Calculated properties

CaAu4Al in Cmcm was studied in r2SCAN, where its electronic density of states at the Fermi level N(E_F) equals 0.27 per eV per atom.
Within r2SCAN, Mo3Ta5 in P2/m is found to have an electronic density of states at the Fermi level N(E_F) of 0.77 per eV per atom.
Mg3Rh2Pt in P4/mmm was studied in r2SCAN, where its electronic density of states at the Fermi level N(E_F) equals 0.38 per eV per atom.
Within r2SCAN, AlAuPr in Pnma is found to have an electronic density of states at the Fermi level N(E_F) of 0.75 per eV per atom.
Within r2SCAN, GaNi3Ca3 in Cmcm is found to have an electronic density of states at the Fermi level N(E_F) of 0.52 per eV per atom.
Within r2SCAN, MoSi in P4/nmm is found to have an electronic density of states at the Fermi level N(E_F) of 0.30 per eV per atom.
MgY5 in C2/m was studied in r2SCAN, where its electronic density of states at the Fermi level N(E_F) equals 1.37 per eV per atom.
Sr2GaGe in P21/m was studied in r2SCAN, where its electronic density of states at the Fermi level N(E_F) equals 0.51 per eV per atom.
Zn3Pd2Hf in P4mm was studied in r2SCAN, where its electronic density of states at the Fermi level N(E_F) equals 0.44 per eV per atom.
Within r2SCAN+U, PdCu5Y2Ba4O14 in Fmmm is found to have an electronic density of states at the Fermi level N(E_F) of 0.18 per eV per atom.
La3Co4Al4 in I-43m was studied in r2SCAN, where its electronic density of states at the Fermi level N(E_F) equals 0.70 per eV per atom.
Within r2SCAN, scandium (Sc) in Fm-3m is found to have an electronic density of states at the Fermi level N(E_F) of 0.97 per eV per atom.
Zr3Co8Zn in R3m was studied in r2SCAN, where its electronic density of states at the Fermi level N(E_F) equals 1.02 per eV per atom.
VSe3 in P21/m was studied in r2SCAN+rVV10, where its electronic density of states at the Fermi level N(E_F) equals 0.36 per eV per atom.
Within r2SCAN, CoFeScP2 in I-4m2 is found to have an electronic density of states at the Fermi level N(E_F) of 0.45 per eV per atom.
Co2Y6Te in Immm was studied in r2SCAN, where its electronic density of states at the Fermi level N(E_F) equals 0.55 per eV per atom.
Within r2SCAN, Ba4Au9Al13 in P-6m2 is found to have an electronic density of states at the Fermi level N(E_F) of 0.39 per eV per atom.
Within r2SCAN, Y2PtZn in P21/m is found to have an electronic density of states at the Fermi level N(E_F) of 0.74 per eV per atom.
Ir2Fe in Cmcm was studied in r2SCAN, where its electronic density of states at the Fermi level N(E_F) equals 0.81 per eV per atom.
Within r2SCAN, PtLa2Si in Amm2 is found to have an electronic density of states at the Fermi level N(E_F) of 0.45 per eV per atom.
cubic Laves phase Cr2Hf was studied in r2SCAN, where its electronic density of states at the Fermi level N(E_F) equals 0.43 per eV per atom.
Co3W in P-6m2 was studied in r2SCAN, where its electronic density of states at the Fermi level N(E_F) equals 0.93 per eV per atom.
Within r2SCAN, Zn6CuSr in P4/mmm is found to have an electronic density of states at the Fermi level N(E_F) of 0.41 per eV per atom.
Within r2SCAN, Al2AuRh in Amm2 is found to have an electronic density of states at the Fermi level N(E_F) of 0.35 per eV per atom.